Within HSE06, the (101) surface of Cu2HgSiSe4 (I-42m) (ending in half a plane of Hg over Se, from the bulk band edges) is found to have a surface electron affinity of 4.38 eV. Within r2SCAN, LiCu2PS4 (I-42m) is found to have a calculated band gap of 1.92 eV. Sc12Co5In (Immm) was studied in r2SCAN, where its states at the Fermi level per eV per atom of its element (Sc 3d) equals 0.47, its states at the Fermi level per eV per atom of its element (Co 3d) equals 0.26, its states at the Fermi level per eV per atom of its element (In 5s) equals 0.007 and its states at the Fermi level per eV per atom of its element (In 5p) equals 0.35. Within r2SCAN, LuAlSi (Cmcm) is found to have an interband ε2 (3 eV) of 21 and an interband ε2 (5 eV) of 11.